Simulation summary

1. Rh₃Si₂Y in Imma, no. 74: DFT-r2SCAN isochoric heat capacity (50 K) 33.6 J/(mol K), isochoric heat capacity (100 K) 77.4 J/(mol K), isochoric heat capacity (200 K) 119.4 J/(mol K), isochoric heat capacity (298 K) 134.4 J/(mol K), isochoric heat capacity (600 K) 145.2 J/(mol K), isochoric heat capacity (1000 K) 148.2 J/(mol K)
2. Ag₆AsF₁₂ in R-3, no. 148: DFT-r2SCAN isochoric heat capacity (50 K) 167 J/(mol K), isochoric heat capacity (100 K) 272 J/(mol K), isochoric heat capacity (200 K) 376 J/(mol K), isochoric heat capacity (298 K) 418 J/(mol K), isochoric heat capacity (600 K) 458 J/(mol K), isochoric heat capacity (1000 K) 467 J/(mol K)